Computed values

Task: estimate the DFT (PBEsol) result for ordered Mg0.5Hg0.5S in P-4m2.
Answer: m_h* (harmonic average over directions) 0.343 m_e, G_VRH 16.69 GPa, E_Hill 45.73 GPa, C11 90.11 GPa and C12 38.84 GPa

Q: What does DFT-LDA give for the cesium potassium tin arsenide CsKSn2As2 in P3m1?
A: The m_h* (harmonic average over directions) is 0.263 m_e.